First-principles data

DFT-r2SCAN predicts that AlSbO4 [Pnc2] has a switching barrier upper bound of 209 meV/atom, a polar well depth upper bound of 209 meV/atom, an ideal switching field upper bound of 197 MV/cm and a non-polar reference's energy above the crystal of 209 meV/atom. DFT-r2SCAN predicts that γ-barium pentafluoroaluminate [P2_1] has a switching barrier upper bound of 190 meV/atom, a polar well depth upper bound of 17.1 meV/atom, an ideal switching field upper bound of 209 MV/cm and a non-polar reference's energy above the crystal of 17.1 meV/atom. DFT-r2SCAN gives Ga1 S6 Sc3 [Cmc2_1] a switching barrier upper bound of 152 meV/atom, a polar well depth upper bound of 123 meV/atom, an ideal switching field upper bound of 272 MV/cm and a non-polar reference's energy above the crystal of 123 meV/atom. DFT-r2SCAN gives magnesium orthosilicate (Mg2SiO4) [Cmc2_1] a switching barrier upper bound of 18.1 meV/atom, a polar well depth upper bound of 8.9 meV/atom, an ideal switching field upper bound of 16.8 MV/cm and a non-polar reference's energy above the crystal of 18.1 meV/atom.